First-principles data

Q: What does r2SCAN+rVV10 with HSE06 band edges give for the point defect V_Ga in CuAu-ordered GaSb0.5As0.5 (P-4m2, no. 115) (remark: further charges may be stable)?
A: The E_ZPL (hole capture, initial charge -2) is 0.47 eV, the lattice relaxation energy for hole capture by the -2 charge state is 0.15 eV, the mean phonon energy of the q → q + 1 hole-capture transition with q = -2 is 16 meV, the Huang–Rhys factor (lower bound) for hole capture in the -2 charge state is 8.9, the classical activation energy for non-radiative capture of a hole by the defect with charge -2 is 0.18 eV and the emission peak energy for radiative hole capture in charge state -2 is 0.32 eV.